When ZrNi5Al2 (I4/mmm, No. 139) is calculated with r2SCAN meta-GGA, the E_above_hull is 27 meV atom⁻¹, the cohesive energy Ec is 5.05 eV atom⁻¹, the N(EF) is 0.32 per eV per atom, the unenhanced Sommerfeld coefficient γ is 6.00 mJ/(mol K²) and the crystal density is 7.39 g/cm3.

We ran r2SCAN meta-GGA on Gd2GeO5 (P2_1/c, No. 14) and found that its S_vib(50 K) is 13.6 J/(mol K), its S_vib(100 K) is 48.0 J/(mol K), its S_vib(200 K) is 118.4 J/(mol K), its S_vib(298 K) is 175.2 J/(mol K), its S_vib(600 K) is 296.0 J/(mol K) and its S_vib(1000 K) is 393.6 J/(mol K).

When TaNbWMn (Imm2, No. 44) is calculated with PBEsol+DMFT, the linear specific heat coefficient γ is 6.608 mJ/(mol K²).

We ran r2SCAN meta-GGA on V2W3Cr (Cmmm, No. 65) and found that its E_above_hull is 56 meV atom⁻¹, its cohesive energy Ec is 6.14 eV atom⁻¹, its N(EF) is 0.46 per eV per atom, its unenhanced Sommerfeld coefficient γ is 6.48 mJ/(mol K²), its crystal density is 13.8 g/cm3 and its formation energy with SOC is -0.007 eV atom⁻¹.